DFT results

- InS (Pnnm), temperature: 300, bands: hse06, carriers: electrons, doping: 19: phonons at Γ and the response to a field (r²SCAN) relative permittivity εr (static, AMSET input) 13.7, effective PO phonon energy ħω_PO 32 meV
- Cs2PtIr2Te6 (P-31m), temperature: 300, bands: hse06, carriers: holes, doping: 19: phonons at Γ and the response to a field (r²SCAN+rVV10) relative permittivity εr (static, AMSET input) 12.3, effective PO phonon energy ħω_PO 10 meV
- Ag2SiSe3 (Cmc21): phonons at Γ and the response to a field (r²SCAN) relative permittivity εr (static, AMSET input) 10.5, effective PO phonon energy ħω_PO 19 meV
- KTlIn2TeSe3 (P21), temperature: 600, bands: hse06, carriers: electrons, doping: 19: phonons at Γ and the response to a field (r²SCAN+rVV10) relative permittivity εr (static, AMSET input) 18.4, effective PO phonon energy ħω_PO 11 meV